DFT results

PBEsol run on Ag2 Pd1 Pt5 in Immm, +1.6% axial strain in the [001] direction finished: lowest optical-branch frequency at the BZ center (negative for an imaginary mode) = 74.03 1/cm
optPBE-vdW run on Ge1 I6 Sr2 in R-3m finished: lowest optical-branch frequency at the BZ center (negative for an imaginary mode) = -41.03 1/cm
PET-OMat-S (machine-learned potential) run on Fe1 La2 O6 Pd1 in R-3 (remark: not the ground state) finished: lowest optical-branch frequency at the BZ center (negative for an imaginary mode) = 28.28 1/cm
PBEsol run on Cu1 Pt1 W1 in I4mm finished: lowest optical-branch frequency at the BZ center (negative for an imaginary mode) = 123.3 1/cm, basal-plane ρ_e-ph at 300 K = 11.58 μΩ-cm, c-axis resistivity due to electron-phonon scattering at 300 K = 17.96 μΩ-cm, electron-phonon coupling parameter = 0.269, conduction-electron mean free path at 300 K = 9.869 nm
PBEsol run on Pt1 Ta1 in P4/nmm, (100) in-plane biaxial strain of -1.5% finished: lowest optical-branch frequency at the BZ center (negative for an imaginary mode) = 114.5 1/cm
HSE06 run on Mo1 P2 in C2/m finished: lowest optical-branch frequency at the BZ center (negative for an imaginary mode) = 193.7 1/cm
PBEsol run on ordered Sn₀.₁₂₅Si₀.₃₇₅Ge₀.₅ in P3m1 (remark: metallic, and in good metals electrons carry most of the heat; the lattice part leaves out scattering by electrons, so may be too high) finished: lowest optical-branch frequency at the BZ center (negative for an imaginary mode) = 44.03 1/cm, average lattice thermal conductivity at 300 K = 23.23 W/m-K, lattice thermal conductivity κ_⊥ (normal to c) at 300 K = 28.56 W/m-K, lattice thermal conductivity κ_L along c at 300 K = 12.55 W/m-K, average κ_L at 300 K (isotopically pure) = 25.81 W/m-K
PET-OMAD-S (machine-learned potential) run on Al1 In1 N5 Sc3 in Imm2 finished: lowest optical-branch frequency at the BZ center (negative for an imaginary mode) = -90.37 1/cm
r2SCAN run on Ga1 Li1 S1 Se1 in I2₁2₁2₁, (001) in-plane biaxial strain of -0.75% finished: lowest optical-branch frequency at the BZ center (negative for an imaginary mode) = 90.13 1/cm, average ε_∞ = 4.985, directionally averaged long-wavelength refractive index = 2.233
PBEsol run on CaPtGe in P63/mmc finished: lowest optical-branch frequency at the BZ center (negative for an imaginary mode) = 57.48 1/cm
HSE06 run on S1 Ti1 in P-6m2, shear strain of +0.75% between the [1-100] and [0001] directions finished: lowest optical-branch frequency at the BZ center (negative for an imaginary mode) = 339.2 1/cm
r2SCAN run on H2 Hf1 Te1 in R3m finished: lowest optical-branch frequency at the BZ center (negative for an imaginary mode) = 136.0 1/cm
PBEsol run on In2B2P3Sb in R3m finished: lowest optical-branch frequency at the BZ center (negative for an imaginary mode) = 40.86 1/cm
r2SCAN run on Al1 B2 N3 in I-4m2, (001) in-plane biaxial strain of +1% finished: lowest optical-branch frequency at the BZ center (negative for an imaginary mode) = 348.7 1/cm, average lattice thermal conductivity at 300 K = 154.7 W/m-K, lattice thermal conductivity κ_⊥ (normal to c) at 300 K = 179.4 W/m-K, average κ_L at 300 K (isotopically pure) = 165.8 W/m-K
SevenNet-l3i5 (machine-learned potential) run on PbHOBr in P63mc finished: lowest optical-branch frequency at the BZ center (negative for an imaginary mode) = 21.63 1/cm
PET-OMat-S (machine-learned potential) run on Cu1 La2 in R-3m finished: lowest optical-branch frequency at the BZ center (negative for an imaginary mode) = 52.91 1/cm
PBEsol run on ordered Sn₀.₁₂₅Ge₀.₁₂₅Si₀.₇₅ in Pm, shear strain of +1.5% between the [100] and [001] directions finished: lowest optical-branch frequency at the BZ center (negative for an imaginary mode) = 43.23 1/cm
PET-OMat-S+D3(BJ) (machine-learned potential) run on In1 Mg1 Rh1 Ti1 in F-43m finished: lowest optical-branch frequency at the BZ center (negative for an imaginary mode) = 162.7 1/cm, average lattice thermal conductivity at 300 K = 5.499 W/m-K, average κ_L at 300 K (isotopically pure) = 5.544 W/m-K
r2SCAN run on fluorite-type PtSn2 in Fm-3m, +2% biaxial strain in the (111) plane finished: lowest optical-branch frequency at the BZ center (negative for an imaginary mode) = 114.9 1/cm
PBEsol run on N4 Nb2 Ta1 V1 in P-6m2 finished: lowest optical-branch frequency at the BZ center (negative for an imaginary mode) = 136.6 1/cm
r2SCAN run on Al1 Cl6 Cr1 in R-3 finished: lowest optical-branch frequency at the BZ center (negative for an imaginary mode) = 122.4 1/cm
PBEsol run on Ca1 Fe2 Si2 in I4/mmm finished: lowest optical-branch frequency at the BZ center (negative for an imaginary mode) = 192.5 1/cm
HSE06 run on Ga2 Mg1 Se4 in I-4 finished: lowest optical-branch frequency at the BZ center (negative for an imaginary mode) = 80.19 1/cm
PET-OMat-S (machine-learned potential) run on Al1 Cu1 Fe4 Te8 in P-42m (remark: not the ground state) finished: lowest optical-branch frequency at the BZ center (negative for an imaginary mode) = 30.83 1/cm